Calculated properties

DFT-PBEsol gives MgCdHg<sub>2</sub>Se<sub>4</sub> (No. 121) (under uniaxial strain of +1.6% in the [100] direction) an energy relative to the unstrained cell of 0.529 meV/atom and a uniaxial stress, positive in tension of 0.389 GPa.
DFT-r2SCAN gives Ba<sub>2</sub>Zn<sub>2</sub>Ga (No. 12) a plasma frequency of 2.30 eV, a rms Fermi velocity of 2.80 ×10⁵ m/s, a resistivity times mean free path of 28.4 ×10⁻¹⁶ Ω m², a lowest plasma frequency of 2.21 eV, a highest plasma frequency of 2.37 eV and a resistivity times mean free path along best axis of 25.9 ×10⁻¹⁶ Ω m².
DFT-r2SCAN gives Zr6Zn5Ga (Immm) a permittivity at 633 nm (ε1) of 7.4 and a permittivity at 633 nm (ε2) of 29.
r2SCAN+U+rVV10 predicts that Ni<sub>2</sub>SnO<sub>5</sub> (No. 15) (remark: the magnetic order is undecided) has a largest atomic moment of 1.24 μB, a magnetisation of 0.29 T, a size of the spin polarisation at Fermi level of 100 % and a lead of parallel spins over the best other order of 0.0 meV per magnetic atom.
DFT-HSE06 gives the (1 0 0) surface plane of CrTa<sub>2</sub>O<sub>6</sub> (No. 136) (3 O termination above CrTa<sub>2</sub>, from the bulk band edges) a surface electron affinity of 4.66 eV.
DFT-r2SCAN gives MnPd<sub>2</sub>In (No. 225) a volume of 16.2 Å³/atom.
DFT-r2SCAN gives ScVFe<sub>4</sub> (No. 216) a net moment of 1.03 μB/atom.
DFT-r2SCAN gives Au<sub>2</sub>B<sub>2</sub>SeS<sub>3</sub> (No. 5) an electron density of states mass of 0.29 m_e, an effective density of conduction states at 300 K of 4e+18 per cm³, a distance to the next conduction band of 0.24 eV, a hole mass of 0.68 m_e, a hole density of states mass of 1.1 m_e and an effective density of valence states at 300 K of 3e+19 per cm³.
r2SCAN+rVV10 with HSE06 band edges gives a VP(10-10) [P6<sub>3</sub>/mmc] contact to Ba<sub>3</sub>P<sub>4</sub>(100) [Fdd2] (remark: this method failed a lab check: a barrier's change between two metals on one substrate) an electron barrier of 0.22 eV and a hole barrier of 0.85 eV.
DFT-HSE06 gives Zr<sub>2</sub>Pd<sub>2</sub>GaBi (No. 122) a calculated band gap of 0.65 eV.
DFT-r2SCAN gives HfNb3O6 (R-3) an electron Frohlich coupling of 3.04, a hole Frohlich coupling of 2.06, a hole polaron binding of 150 meV, a hole polaron mass of 4.2 m_e and a mean longitudinal polar phonon of 71 meV.
DFT-HSE06 predicts that Li<sub>2</sub>RhOsO<sub>6</sub> (No. 146) has a calculated band gap of 0.00 eV.
r2SCAN+rVV10 with HSE06 band edges gives Ca<sub>3</sub>AsN(100) [Pnma] with a Ca<sub>2</sub>SnO<sub>4</sub>(101) [Pbam] overlayer a valence offset (film less substrate) of -3.61 eV and a conduction offset (film less substrate) of -0.76 eV.
r2SCAN+rVV10 gives NaSnP (P63mc) (at 600 K) a lattice thermal conductivity of 1.8 W/(m K), an isotopically pure lattice thermal conductivity of 1.8 W/(m K), a lattice thermal conductivity in 100 nm grains of 1.5 W/(m K), a lattice thermal diffusivity of 1.1 mm²/s, an isochoric heat capacity of 1.62 MJ/(m³ K) and a heat capacity weighted anharmonic linewidth percent of frequency of 7.2.
DFT-r2SCAN gives PrRh2B2C (I4/mmm) an electrons per atom (filled shells, C 2p) of 3.3 and a band centre from the Fermi level (filled shells, C 2p) of -4.07 eV.
r2SCAN+rVV10 gives Ag<sub>2</sub>MgSnS<sub>4</sub> (No. 82) (temperature: 300) a lattice thermal conductivity in its best direction at 300 K by the Boltzmann equation in r2SCAN of 0.62 W/(m K), a mean lattice thermal conductivity with one isotope of each element at 300 K by the Boltzmann equation in r2SCAN of 0.60 W/(m K), a share of the heat-carrying phonons' scattering that is by four-phonon collisions in r2SCAN with dispersion forces at 300 K of 40 %, a free path beyond which half of the heat is carried at 300 K by the Boltzmann equation in r2SCAN of 7.9 nm, a lattice thermal conductivity along a at 300 K by the Boltzmann equation in r2SCAN of 0.62 W/(m K) and a lattice thermal conductivity along b at 300 K by the Boltzmann equation in r2SCAN of 0.62 W/(m K).